Simulation summary

| Formula | Space group | System | Method | Result |
|---|---|---|---|---|
| NiPtO₄ | #164 | uniaxial strain ∥ [0001]: -3% | SCAN0 | calculated E_gap 2.16 eV |
| (012̄) C₁₈H₂₀Cu₂I₂N₂O₄S₂ surface | #2 | H termination above H, O, C, H, H, HI, CH, H, C₂OH and CNS, from the bulk band edges | r²SCAN+rVV10 | VBM depth below vacuum 4.70 eV |